tetragonal CsEuI2Cl in P4/mbm was studied in r2SCAN+rVV10, where its net magnetization equals 0.00 μB per atom. monoclinic Na2AuF8 in C2/m was studied in r²SCAN, where its net magnetization equals 0.09 μB per atom. orthorhombic Y4FeAs4O in Pmmn was studied in r2SCAN+rVV10, where its net magnetization equals 0.00 μB per atom. Within r²SCAN, Ru3Co in Immm (on the lattice of Fe3Co) is found to have a net magnetization of 0.71 μB per atom. Within MGGAC, tetragonal Mn2NiSi in I4/mmm (remark: doubtful) is found to have a net magnetization of 0.76 μB per atom. rhombohedral Gd3InO6 in R-3 was studied in r²SCAN, where its net magnetization equals 0.00 μB per atom. orthorhombic MnFe3B4 in Pmm2 was studied in r²SCAN, where its net magnetization equals 1.04 μB per atom. orthorhombic MgNiGe in Pnma was studied in r²SCAN, where its net magnetization equals 0.00 μB per atom. Within r2SCAN+rVV10, cubic Y4Sb3 in I-43d is found to have a net magnetization of 0.37 μB per atom. Within r2SCAN+rVV10, monoclinic CdNpO2(TeO3)2 in C2/m is found to have a net magnetization of 0.00 μB per atom. orthorhombic Sr2AlTiS5 in Cmc21 was studied in r²SCAN, where its net magnetization equals 0.00 μB per atom. Within r²SCAN, orthorhombic NaBaFe4As4 in Cmmm is found to have a net magnetization of 0.00 μB per atom. monoclinic VCrSi4 in P2 was studied in r²SCAN, where its net magnetization equals 0.16 μB per atom. Within r²SCAN, tetragonal Y4ON3 in P4/mmm is found to have a net magnetization of 0.00 μB per atom. Within HSE06+D3, GaTeI in Pmn21 is found to have a net magnetization of 0.00 μB per atom. tetragonal Cs4MnSbCl12 in P4/mmm was studied in r2SCAN+U+rVV10, where its net magnetization equals 0.00 μB per atom. Rh3Pb2Sb in Cmcm was studied in r²SCAN, where its net magnetization equals 0.00 μB per atom. Within r²SCAN, tetragonal TiTa5Nb4 in P4/mmm is found to have a net magnetization of 0.00 μB per atom. TiTe3 in P4/mmm (+2% biaxial strain in the (110) plane) was studied in SCAN+rVV10, where its net magnetization equals 0.49 μB per atom. Within r2SCAN+rVV10, orthorhombic Sr3CaAs2N in Immm is found to have a net magnetization of 0.00 μB per atom. Within r2SCAN+U, cubic perovskite RbCoF3 is found to have a net magnetization of 0.00 μB per atom. Within r²SCAN, tetragonal V4Cr5Al in P4/mmm is found to have a net magnetization of 0.58 μB per atom. Within r²SCAN, orthorhombic HfMnCo in Imma is found to have a net magnetization of 1.19 μB per atom. tetragonal K2MnBr5 in I4mm was studied in r2SCAN+U+rVV10, where its net magnetization equals 0.50 μB per atom.